Simulation summary

Task: estimate the r2SCAN+rVV10 result for Sc$_{2}$Br$_{3}$ [C2/m, monoclinic].
Answer: mean Bader charge (Br) -0.72 e